Simulation summary

According to DFT (r2SCAN), ScTi$_{2}$Co$_{2}$ [P4/mbm, no. 127] has a volume of 15 Å^3/atom. According to DFT (r2SCAN), CuAg$_{7}$ [R-3m, no. 166] has a Fermi-level density of states of 0.26 per eV per atom. According to r²SCAN + spin-orbit coupling, holes in La5Pb3P [P63/mcm] (remark: The undoped crystal's own electrons and holes change the coefficient by 10 μV/K or more up to 10²⁰ per cm³ at 300 K, up to 10²¹ at 600 K and up to 10²¹ at 900 K, and the second set's often at heavier doping and lower temperature too. Those values, of which some even have their sign reversed, hang on the gap, and on giving electrons and holes the same relaxation time. r2SCAN can close a real gap. HSE06 gives these bands no gap) has a maximum power factor divided by relaxation time at 300 K of 5.7 ×10¹⁰ W/(m K² s), a maximum power factor divided by relaxation time at 600 K of 3.9 ×10¹⁰ W/(m K² s) and a maximum power factor divided by relaxation time at 900 K of 1.4 ×10¹⁰ W/(m K² s). According to r²SCAN+rVV10 shifted to the HSE06 gap, AuNbS$_{3}$ [P2$_{1}$/m, no. 11] has a refractive index for 589 nm light polarised parallel to the b-axis of 3.44, a RI at 589 nm (close to the ab-plane normal) of 3.70 and a refractive index for 589 nm light polarised at an angle of 8° to the a-axis of 4.12.